Compound & Space group & System & Method & Largest Pd–ligand distance in the first coordination shell [Å] & (V − V$_{0}$)/V$_{0}$ [%] \\
\hline
MnFe$_{2}$PdNi$_{2}$ & Pmmm, orthorhombic & P = 1.5 GPa & GGA-PBEsol & 2.594 & -0.811 \\